First-principles data

Task: estimate the r²SCAN+SOC result for BiIrTe (space group P2₁3, No. 198) (remark: The undoped crystal's own electrons and holes change the coefficient by 10 μV/K or more up to 10¹⁸ per cm³ at 600 K and up to 10¹⁹ at 900 K, and the second set's often at heavier doping and lower temperature too. Those values hang on the gap, and on giving electrons and holes the same relaxation time. r2SCAN usually makes a gap too narrow. HSE06 gives these bands a gap of 0.86 eV).
Answer: undoped Seebeck coefficient with scattering by density of states (300 K) -43 μV/K, undoped Seebeck coefficient with scattering by density of states (600 K) 124 μV/K and undoped Seebeck coefficient with scattering by density of states (900 K) 97 μV/K